Computed values

formula & functional & remark & result \\
\hline
SnSe2/BiOBr van der Waals heterostructure & r2SCAN+rVV10 with HSE06 band edges & this method failed a lab check: barrier for holes & barrier height for holes going from BiOBr to SnSe2 -1.44 eV \\
MgAl2S4/Mo0.5W0.5S2 van der Waals heterostructure & r2SCAN+rVV10 with HSE06 band edges & this method failed a lab check: barrier for holes & barrier height for holes going from Mo0.5W0.5S2 to MgAl2S4 -0.091 eV \\